First-principles data

BTeF (P3m1) by LDA (remark: doubtful: it includes the strain energy of another functional's geometry) → E_form -1.10 eV per atom
BaSr3Ga4In4 (Pm) by r²SCAN → E_form -0.56 eV per atom
GeSi3C3Sn (Cm) by PBEsol+D3(BJ) (remark: doubtful: it includes the strain energy of another functional's geometry) → E_form 0.26 eV per atom
Sc4SbS4 (C2/m) by PBEsol → E_form -1.75 eV per atom
Ti2V2O7 (C2/m) by r2SCAN+U → E_form -2.86 eV per atom
V2C (Pbcn) by r²SCAN → E_form -0.56 eV per atom; vs lab value: V2C (phase not stated): formation enthalpy -146 kJ/mol (298 K)
Al6AsP2Sb3 (C2/m) by PBEsol+D3(BJ) (remark: doubtful: it includes the strain energy of another functional's geometry) → E_form -0.14 eV per atom
MoS1.5Se0.5 (P63/mmc), configurationally random alloy by r2SCAN+rVV10 → E_form -0.93 eV per atom